Computed values

HSE gives Cd8S6SeTe (R3m) a calculated band gap of 0.5 eV.
HSE06 with spin–orbit coupling gives In0.1875Al0.8125As0.5625P0.4375/GaAs, (001) orientation, at the in-plane lattice constant of GaAs a conduction band lineup (GaAs measured from In0.1875Al0.8125As0.5625P0.4375) of -0.0574 eV, a valence band lineup (In0.1875Al0.8125As0.5625P0.4375 measured from GaAs) of -0.632 eV, a calculated band gap E_g of In0.1875Al0.8125As0.5625P0.4375 of 1.99 eV and a calculated band gap E_g of GaAs of 1.30 eV.